Calculated properties

We ran r²SCAN on PtGe64 (space group #166) and found that its unit-cell volume (hexagonal axes) is 4442 Å³ and its number of formula units Z is 3. When TiNi6Ge6 (space group P6/mmm) is calculated with PBEsol, the unit-cell volume is 166.5 Å³ and the number of formula units Z is 1. When CdHg2STe2 (space group #36) is calculated with PBEsol, the unit-cell volume is 742.6 Å³, the number of formula units Z is 4 and the volume per atom is 30.94 Å³. We ran r²SCAN on HgTl3 (space group #221) and found that its unit-cell volume (Z = 1) is 115.1 Å³. We ran PBEsol on Hf8C3N3 (space group C2/m) and found that its unit-cell volume (28 atoms) is 375.5 Å³ and its volume per atom is 13.41 Å³. When CaMg3F8 (space group Immm) is calculated with PET-MAD-S 1.6+D3(BJ) (machine-learned potential), the unit-cell volume (24 atoms) is 285.7 Å³ and the volume per atom is 11.90 Å³. We ran r2SCAN+U on RbMnGaF6 (space group #149) and found that its unit-cell volume (Z = 1) is 152.5 Å³ and its volume per atom is 16.95 Å³. When Ba2Nb7O6N4 (space group #139) is calculated with r²SCAN, the unit-cell volume (Z = 2) is 529.7 Å³. We ran HSE12s on In4AuSb5 (space group Imm2) and found that its unit-cell volume is 675.2 Å³ and its number of atoms in the cell is 20. We ran PBEsol on IrAg2Zn6 (space group #12) and found that its unit-cell volume is 256.7 Å³ and its number of formula units Z is 2. When YTaC2 (space group R-3m) is calculated with r2SCAN+SOC, the unit-cell volume (hexagonal axes, Z = 3) is 157.7 Å³ and the volume per atom is 13.14 Å³. We ran HSEsol+SOC on HfTiNi2Si8 (space group #10) and found that its unit-cell volume is 175.6 Å³ and its number of formula units Z is 1. We ran r²SCAN on MoNi2Si2 (space group #57) and found that its unit-cell volume is 240.4 Å³, its number of atoms in the cell is 20 and its volume per atom is 12.02 Å³. When vacancy-ordered double perovskite rubidium hexabromostannate(IV) is calculated with r²SCAN, the unit-cell volume is 1241 Å³ and the number of atoms in the cell is 36. When Pb6Te2SeS3 (space group #12) is calculated with PET-OMAD-S (machine-learned potential), the unit-cell volume (24 atoms) is 687.6 Å³. We ran BEEF-vdW on PdAg4Sn (space group C2/m) and found that its unit-cell volume (Z = 2) is 226.4 Å³. When TiW2RuN2 (space group Imm2) is calculated with HSE06, the unit-cell volume is 139.7 Å³, the number of formula units Z is 2 and the volume per atom is 11.64 Å³. When SnAsI5 (space group #2) is calculated with r2SCAN+rVV10, the unit-cell volume (Z = 2) is 544.9 Å³ and the volume per atom is 38.92 Å³. We ran r²SCAN on La6RuRhIn2 (space group #148) and found that its unit-cell volume (hexagonal axes) is 978.9 Å³ and its number of atoms in the cell is 30. We ran LDA on Pt5Zn (space group #123) and found that its unit-cell volume is 86.86 Å³ and its number of formula units Z is 1. We ran r²SCAN on La2AlGa (space group #63) and found that its unit-cell volume is 413.2 Å³ and its number of formula units Z is 4. We ran r2SCAN+rVV10 on Mg3CdS4 (space group #31) and found that its unit-cell volume is 368.3 Å³ and its number of formula units Z is 2. We ran PBE on In6PAs5 (space group #156) and found that its unit-cell volume (12 atoms) is 352.0 Å³ and its volume per atom is 29.33 Å³. We ran r²SCAN on Cu2RuO5 (space group #9) and found that its unit-cell volume is 327.4 Å³ and its number of formula units Z is 4. When SiH3F (space group Cmc21) is calculated with rev-vdW-DF2, the unit-cell volume is 271.8 Å³ and the number of formula units Z is 4. When La2GaSb4 (space group #115) is calculated with r2SCAN+rVV10, the unit-cell volume (Z = 1) is 203.3 Å³. When Y3HfO (space group #221) is calculated with HSE06, the unit-cell volume is 112.4 Å³, the number of formula units Z is 1 and the volume per atom is 22.48 Å³. When ordered W0.5Mo0.5S2 (space group #187) is calculated with PBE+D3(BJ), the unit-cell volume (6 atoms) is 104.0 Å³. When CrN (chromium(III) nitride) (space group #187) is calculated with r²SCAN, the unit-cell volume (2 atoms) is 16.98 Å³. When Ga4SeSTe4 (space group #1) is calculated with GAM, the unit-cell volume is 326.3 Å³, the number of formula units Z is 1 and the volume per atom is 32.63 Å³. When rocksalt lead monosulfide is calculated with rSCAN, the unit-cell volume is 211.5 Å³, the number of atoms in the cell is 8 and the volume per atom is 26.44 Å³. When Li2CaAl (space group Fm-3m) is calculated with PBE, the unit-cell volume is 335.7 Å³, the number of formula units Z is 4 and the volume per atom is 20.98 Å³.